{"compound": "Sc2IrAl3", "space_group": "P63/mmc, hexagonal", "method": "DFT-r2SCAN", "formation energy relative to the convex hull [meV per atom]": 0.0, "E_coh [eV per atom]": 5.20, "electronic DOS g(E_F) [per eV per atom]": 0.25, "Sommerfeld constant without mass enhancement [mJ/(mol K²)]": 3.54, "ρ [g cm⁻³]": 5.90, "energy of formation including the spin-orbit interaction [eV per atom]": -0.868}